| Compound | Space group | Method | Remark | Result |
|---|---|---|---|---|
| Na2ZnRhO4 | P2/m | DFT (r2SCAN) | - | volume of the conventional unit cell (Z = 1) 85.60 Å³ |
| In₃AgAs₂Te₂ | P-4m2, #115 | DFT-PBEsol | - | volume of the conventional unit cell (Z = 1) 242.9 Å³ |
| W2SSeTe2 | P3m1 | rev-vdW-DF2 | - | volume of the conventional unit cell 133.3 Å³; number of formula units Z 1; volume per atom 22.21 Å³ |
| Pt4AuSe8 | F-43m | DFT (r2SCAN) | - | volume of the conventional unit cell 1198 Å³; number of atoms in the cell 52 |
| Ni₂PtFe₂Mn | Pmmm, #47 | SevenNet-l3i5 (machine-learned potential) | doubtful: it relaxed to a cell whose proportions differ from the given one's by over 8% | volume of the conventional unit cell (Z = 1) 74.61 Å³ |
| ZnPd₃ | Imm2, #44 | DFT-PBEsol | - | volume of the conventional unit cell (Z = 2) 113.9 Å³ |
| Hg₅Se₃Te₂ | R3m, #160 | Hartree-Fock+SOC | - | volume of the conventional unit cell (hexagonal axes) 1009 Å³; number of formula units Z 3 |
| Bi₅GaBa₂ | I4mm, #107 | r2SCAN+rVV10 | - | volume of the conventional unit cell (Z = 2) 561.0 Å³ |
| ScYSb₂ | R-3m, #166 | r2SCAN+rVV10 | - | volume of the conventional unit cell (hexagonal axes, 12 atoms) 328.2 Å³ |
| Pt3Ag7 | Pmm2 | PET-OMAD-S (machine-learned potential) | - | volume of the conventional unit cell 160.2 Å³; number of atoms in the cell 10 |
| PdAgF₄ | P2₁/c, #14 | DFT (r2SCAN) | - | volume of the conventional unit cell (Z = 2) 162.0 Å³; volume per atom 13.50 Å³ |
| Rb₂TeCl₄I₂ | I4/m, #87 | PET-OMat-S (machine-learned potential) | - | volume of the conventional unit cell (18 atoms) 712.7 Å³; volume per atom 39.60 Å³ |
| GaMnAg₂Se₄ | Aem2, #39 | DFT-PBEsol | - | volume of the conventional unit cell 772.6 Å³; number of atoms in the cell 32 |
| In₃ScO₆ | R3, #146 | DFT-PBEsol | - | volume of the conventional unit cell (hexagonal axes) 371.7 Å³; number of formula units Z 3; volume per atom 12.39 Å³ |
| Al2SSeTe | P1 | DFT-PBEsol | doubtful: it relaxed to a cell whose proportions differ from the given one's by over 8% | volume of the conventional unit cell 129.4 Å³; number of atoms in the cell 5; volume per atom 25.88 Å³ |
| SiCl₂ | P2₁/m, #11 | r2SCAN+rVV10 | - | volume of the conventional unit cell (6 atoms) 169.1 Å³ |
| C15 Al₂Sc | Fd-3m, #227 | LAK | - | volume of the conventional unit cell (Z = 8) 433.9 Å³ |
| As₄S₇ | P-1, #2 | r2SCAN+D3(BJ) | - | volume of the conventional unit cell (22 atoms) 531.2 Å³ |
| ZrHfNiCo₃Si₄ | P2, #3 | DFT-PBEsol | - | volume of the conventional unit cell (Z = 1) 131.2 Å³ |
| Th6Si5Te3 | R-3m | DFT (r2SCAN) | - | volume of the conventional unit cell (hexagonal axes) 1121 Å³; number of formula units Z 3; volume per atom 26.69 Å³ |
| TiCdInCl₆ | P312, #149 | DFT (r2SCAN) | - | volume of the conventional unit cell (9 atoms) 258.8 Å³ |
| rock salt GaN | - | rSCAN | - | volume of the conventional unit cell 75.40 Å³; number of formula units Z 4 |
| Mo₃TeS₈ | R-3m, #166 | rVV10 | - | volume of the conventional unit cell (hexagonal axes) 751.9 Å³; number of formula units Z 3; volume per atom 20.89 Å³ |
| cubic SrTiO3 | Pm-3m | optB88-vdW | - | volume of the conventional unit cell (5 atoms) 60.71 Å³ |